First-principles data

HSE run on PdSn in P21/m finished: density of electronic states g(E) within roughly 0.4 eV on either side of the Fermi level = 0.295 states/eV per atom
r²SCAN run on Cs2La2Bi2S in I4/mmm finished: density of electronic states g(E) within roughly 0.4 eV on either side of the Fermi level = 0.395 states/eV per atom
r²SCAN run on W2N3, S_N center (3-fold site) in a sheet, substitution level 1/21 finished: density of electronic states g(E) within roughly 0.4 eV on either side of the Fermi level = 0.286 states/eV per atom
revTPSS run on InBAs2 in Cm finished: density of electronic states g(E) within roughly 0.4 eV on either side of the Fermi level = 0.111 states/eV per atom